Calculated properties

Crystal	Space group	Case	experimental value	Functional	Remark	Result
Ni8Si2P	Immm, No. 71	-	-	DFT (r2SCAN)	-	energy above hull 91 meV/atom; cohesive energy 4.92 eV/atom; states at Fermi level 0.47 per eV per atom; unenhanced Sommerfeld coefficient 12.2 mJ/(mol K²); density 7.81 g/cm³
BaMg2O3	Immm, No. 71	-	-	DFT (PBEsol)	-	lowest optical phonon at the zone centre (negative if imaginary) 104.6 cm⁻¹; mean linear thermal expansion coefficient at 300 K 11.42 10⁻⁶/K; mean Grüneisen parameter at 300 K 1.544; heat capacity at constant pressure at 300 K 122.70 J/(mol K); entropy at 298.15 K 124.20 J/(mol K)
Ba4Mg3In2	C2/m, No. 12	-	-	DFT (r2SCAN)	-	energy above hull 75 meV/atom; cohesive energy 2.27 eV/atom; states at Fermi level 0.59 per eV per atom; unenhanced Sommerfeld coefficient 12.42 mJ/(mol K²); density 4.02 g/cm³
Nb2N	R-3m, No. 166	-	-	PBEsol+DMFT	-	electronic heat capacity coefficient γ 5.271 mJ/(mol K²)
ordered Sr0.25Ca0.75Zn2	R3m, No. 160	-	-	DFT (r2SCAN)	-	energy above hull 57 meV/atom; cohesive energy 1.89 eV/atom; states at Fermi level 0.53 per eV per atom; unenhanced Sommerfeld coefficient 3.75 mJ/(mol K²); density 4.99 g/cm³
La2Ir4ZnSb3	P-4m2, No. 115	-	-	DFT (r2SCAN)	-	energy above hull 13 meV/atom; cohesive energy 5.28 eV/atom; states at Fermi level 0.42 per eV per atom; unenhanced Sommerfeld coefficient 9.8 mJ/(mol K²); density 11.72 g/cm³; formation energy with spin-orbit coupling -0.718 eV/atom
Zn5Ga8Al	I-4, No. 82	-	-	DFT (r2SCAN)	-	energy above hull 89 meV/atom; cohesive energy 2.32 eV/atom; states at Fermi level 0.28 per eV per atom; unenhanced Sommerfeld coefficient 9.2 mJ/(mol K²); density 6.26 g/cm³
LaInO3	P21/m	-	-	DFT (r2SCAN)	-	isochoric heat capacity (50 K) 21.0 J/(mol K); isochoric heat capacity (100 K) 51.5 J/(mol K); isochoric heat capacity (200 K) 87.5 J/(mol K); isochoric heat capacity (298 K) 103.5 J/(mol K); isochoric heat capacity (600 K) 118.5 J/(mol K); isochoric heat capacity (1000 K) 122.5 J/(mol K)
LaCoSi2	Cmcm, No. 63	-	-	DFT (r2SCAN)	-	energy above hull 26 meV/atom; cohesive energy 5.18 eV/atom; states at Fermi level 0.48 per eV per atom; unenhanced Sommerfeld coefficient 4.52 mJ/(mol K²); density 5.87 g/cm³
Hf2Rh2Ag	P4/mbm, No. 127	-	-	DFT (r2SCAN)	-	energy above hull 111 meV/atom; cohesive energy 5.94 eV/atom; states at Fermi level 0.66 per eV per atom; unenhanced Sommerfeld coefficient 7.75 mJ/(mol K²); density 12.5 g/cm³; formation energy with spin-orbit coupling -0.650 eV/atom
Ca8Ag2Au	C2/m, No. 12	-	-	DFT (r2SCAN)	-	energy above hull 55 meV/atom; cohesive energy 2.60 eV/atom; states at Fermi level 0.71 per eV per atom; unenhanced Sommerfeld coefficient 18.3 mJ/(mol K²); density 3.23 g/cm³; formation energy with spin-orbit coupling -0.257 eV/atom
Ti8ON4	P-4m2, No. 115	-	-	DFT (r2SCAN)	-	isochoric heat capacity (50 K) 23 J/(mol K); isochoric heat capacity (100 K) 91 J/(mol K); isochoric heat capacity (200 K) 196 J/(mol K); isochoric heat capacity (298 K) 250 J/(mol K); isochoric heat capacity (600 K) 302 J/(mol K); isochoric heat capacity (1000 K) 316 J/(mol K)
CrTi2NbN4	C2/m, No. 12	-	-	PBEsol+DMFT	-	electronic heat capacity coefficient γ 18.496 mJ/(mol K²)
alpha-Zr2O(PO4)2	-	-	-	DFT (r2SCAN)	-	vibrational entropy (50 K) 12 J/(mol K); vibrational entropy (100 K) 49 J/(mol K); vibrational entropy (200 K) 135 J/(mol K); vibrational entropy (298 K) 211 J/(mol K); vibrational entropy (600 K) 386 J/(mol K); vibrational entropy (1000 K) 537 J/(mol K)
Zr3S	I-4, No. 82	-	-	DFT (r2SCAN)	-	energy above hull 58 meV/atom; cohesive energy 5.89 eV/atom; states at Fermi level 0.71 per eV per atom; unenhanced Sommerfeld coefficient 6.68 mJ/(mol K²); density 6.51 g/cm³
CoGe2	Fm-3m, No. 225	-	-	DFT (PBEsol)	-	mean linear thermal expansion coefficient at 300 K 12.37 10⁻⁶/K; mean Grüneisen parameter at 300 K 1.955; heat capacity at constant pressure at 300 K 72.81 J/(mol K); entropy at 298.15 K 96.27 J/(mol K)
Y8C3Se4S	R-3m, No. 166	-	-	DFT (r2SCAN)	-	energy above hull 3 meV/atom; cohesive energy 5.93 eV/atom; states at Fermi level 0.23 per eV per atom; unenhanced Sommerfeld coefficient 8.5 mJ/(mol K²); density 5.47 g/cm³
SrO	P63/mmc, No. 194	input structure: wurtzite (B4)	SrO (Fm-3m): standard entropy = 54.9 J/(mol K) (298 K)	PET-OMAD-S (machine-learned potential)	-	entropy at 298.15 K 54.44 J/(mol K)
Pd14AgGe	Amm2	-	-	DFT (r2SCAN)	-	energy above hull 56 meV/atom; cohesive energy 4.08 eV/atom; states at Fermi level 1.16 per eV per atom; unenhanced Sommerfeld coefficient 43.7 mJ/(mol K²); density 11.52 g/cm³
YNi4Au	F-43m, No. 216	-	-	DFT (r2SCAN)	-	energy above hull 32 meV/atom; cohesive energy 4.70 eV/atom; states at Fermi level 0.83 per eV per atom; unenhanced Sommerfeld coefficient 11.76 mJ/(mol K²); density 10.42 g/cm³; formation energy with spin-orbit coupling -0.349 eV/atom
Ca2MnPt4Ge3	P-4m2	-	-	DFT (r2SCAN)	-	energy above hull 26 meV/atom; cohesive energy 5.02 eV/atom; states at Fermi level 0.54 per eV per atom; unenhanced Sommerfeld coefficient 12.7 mJ/(mol K²); density 10.06 g/cm³; formation energy with spin-orbit coupling -0.823 eV/atom
Zr2Au3Al	Fmmm, No. 69	-	-	DFT (r2SCAN)	-	energy above hull 35 meV/atom; cohesive energy 4.83 eV/atom; states at Fermi level 0.52 per eV per atom; unenhanced Sommerfeld coefficient 7.38 mJ/(mol K²); density 12.12 g/cm³; formation energy with spin-orbit coupling -0.664 eV/atom
PbTiS3	Pm-3m	-	-	PBEsol+DMFT	-	electronic heat capacity coefficient γ 1.945 mJ/(mol K²)
InCr(BF4)F2	P1	-	-	r2SCAN+U	-	vibrational entropy (50 K) 47.7 J/(mol K); vibrational entropy (100 K) 106.2 J/(mol K); vibrational entropy (200 K) 193.5 J/(mol K); vibrational entropy (298 K) 258.3 J/(mol K); vibrational entropy (600 K) 391.5 J/(mol K); vibrational entropy (1000 K) 499.5 J/(mol K)
non-crystalline Si0.65B0.35O1.3N0.35	-	-	-	r2SCAN+rVV10	a learned potential made the glass; the cells have voids	vibrational entropy at 300 K 1.53 k_B per atom; zero-point energy 115 meV/atom
Na2LiIrO4	P2/m	-	-	DFT (r2SCAN)	-	vibrational entropy (50 K) 6.4 J/(mol K); vibrational entropy (100 K) 30.4 J/(mol K); vibrational entropy (200 K) 93.6 J/(mol K); vibrational entropy (298 K) 149.6 J/(mol K); vibrational entropy (600 K) 271.2 J/(mol K); vibrational entropy (1000 K) 368.8 J/(mol K)
La2Pd2In	Immm, No. 71	-	-	DFT (r2SCAN)	-	energy above hull 46 meV/atom; cohesive energy 4.54 eV/atom; states at Fermi level 0.70 per eV per atom; unenhanced Sommerfeld coefficient 8.25 mJ/(mol K²); density 8.18 g/cm³
RhPtIn4	P4/mmm, No. 123	-	-	DFT (r2SCAN)	-	energy above hull 22 meV/atom; cohesive energy 3.95 eV/atom; states at Fermi level 0.41 per eV per atom; unenhanced Sommerfeld coefficient 5.82 mJ/(mol K²); density 9.76 g/cm³; formation energy with spin-orbit coupling -0.491 eV/atom
RhPtAl2	Pmmm	-	-	PBEsol+DMFT	-	electronic heat capacity coefficient γ 2.624 mJ/(mol K²)
ordered Ta2.5Nb0.5Ir	P-4m2, No. 115	-	-	DFT (r2SCAN)	-	energy above hull 0.0 meV/atom; cohesive energy 8.09 eV/atom; states at Fermi level 0.34 per eV per atom; unenhanced Sommerfeld coefficient 3.16 mJ/(mol K²); density 16.89 g/cm³; formation energy with spin-orbit coupling -0.557 eV/atom
Ti2TaAl	P4/mmm, No. 123	-	-	DFT (r2SCAN)	-	energy above hull 54 meV/atom; cohesive energy 5.45 eV/atom; states at Fermi level 0.81 per eV per atom; unenhanced Sommerfeld coefficient 7.68 mJ/(mol K²); density 7.42 g/cm³; formation energy with spin-orbit coupling -0.228 eV/atom
YbAuSb	P63mc, No. 186	-	-	DFT (r2SCAN)	-	vibrational entropy (50 K) 36.3 J/(mol K); vibrational entropy (100 K) 75.6 J/(mol K); vibrational entropy (200 K) 123.3 J/(mol K); vibrational entropy (298 K) 152.4 J/(mol K); vibrational entropy (600 K) 204.3 J/(mol K); vibrational entropy (1000 K) 242.4 J/(mol K)